Simulation summary

NpRhTlSe3 (Cmcm) | r2SCAN+rVV10 | energy above hull: 125 meV/atom | cohesive energy: 4.46 eV/atom | states at Fermi level: 0.49 per eV per atom | unenhanced Sommerfeld coefficient: 6.96 mJ/(mol K²) | density: 8.66 g/cm³ | formation energy with spin-orbit coupling: -0.901 eV/atom